DFT results

* Gd2W2O9 (P-1, #2), absolute temperature 300 K: r2SCAN median mean free path (MFP) of heat-conducting phonons 22 nm, v_median of heat-carrying phonons 2.4 km/s, κ-weighted median phonon relaxation time 7.9 ps
* YCrTeO6 (P-31c), at 600 K: r2SCAN+U median mean free path (MFP) of heat-conducting phonons 23 nm, v_median of heat-carrying phonons 3.3 km/s, κ-weighted median phonon relaxation time 6.2 ps
* Cu3VTe3S (R3m), at 300 K: r2SCAN median mean free path (MFP) of heat-conducting phonons 110 nm, v_median of heat-carrying phonons 1.7 km/s, κ-weighted median phonon relaxation time 57 ps
* Sr2NCl (R-3m), at 600 K: r2SCAN median mean free path (MFP) of heat-conducting phonons 6.3 nm, v_median of heat-carrying phonons 2.4 km/s, κ-weighted median phonon relaxation time 2.7 ps
* Li4Ca2MgSi2N6 (C2/m, #12), absolute temperature 600 K: r2SCAN median mean free path (MFP) of heat-conducting phonons 9.2 nm, v_median of heat-carrying phonons 5.3 km/s, κ-weighted median phonon relaxation time 1.5 ps
* Ba6Lu2W3O18 (R-3m, #166), absolute temperature 600 K: r2SCAN median mean free path (MFP) of heat-conducting phonons 6.5 nm, v_median of heat-carrying phonons 2.3 km/s, κ-weighted median phonon relaxation time 2.7 ps
* Mg2InTaO6 (R3, #146), absolute temperature 300 K: r2SCAN median mean free path (MFP) of heat-conducting phonons 65 nm, v_median of heat-carrying phonons 3.4 km/s, κ-weighted median phonon relaxation time 17 ps
* KScS2 (R-3m), at 300 K: r2SCAN median mean free path (MFP) of heat-conducting phonons 13 nm, v_median of heat-carrying phonons 2.9 km/s, κ-weighted median phonon relaxation time 4.9 ps
* K4Fe2O5 (P2_1/c, #14), absolute temperature 300 K: r2SCAN+U median mean free path (MFP) of heat-conducting phonons 15 nm, v_median of heat-carrying phonons 2.5 km/s, κ-weighted median phonon relaxation time 5.4 ps
* ordered Ba0.75Sr0.25S (Cmmm, #65), absolute temperature 600 K: r2SCAN+rVV10 median mean free path (MFP) of heat-conducting phonons 46 nm, v_median of heat-carrying phonons 2.1 km/s, κ-weighted median phonon relaxation time 16 ps
* Zn2(AsO4)(OH) (P-1), at 300 K: r2SCAN median mean free path (MFP) of heat-conducting phonons 25 nm, v_median of heat-carrying phonons 2.4 km/s, κ-weighted median phonon relaxation time 8.3 ps
* Ca2MgRuO6 (P2_1/c, #14), absolute temperature 600 K: r2SCAN median mean free path (MFP) of heat-conducting phonons 13 nm, v_median of heat-carrying phonons 3.7 km/s, κ-weighted median phonon relaxation time 3.3 ps